Simulation summary

## KEuGeS4 [P21, No. 4]
LDA results
unit-cell volume (Z = 2): 325.8 Å³

## C4H6I2N2Zn [Cmcm, No. 63]
SevenNet-0+D3(BJ) (machine-learned potential) results
unit-cell volume: 959.2 Å³
number of atoms in the cell: 60